Compound & Symmetry & System & Functional & Remark & Total magnetic moment in charge state +2 [μB] \\
\hline
HZO (HfZrO₄) & Pc & substitutional aluminum impurity at the hafnium site adjacent to a substitutional lanthanum impurity at the hafnium site, ordered alloy & DFT-HSE06 & the host may rearrange around Al_Hf–La_Hf(+2) & 2 \\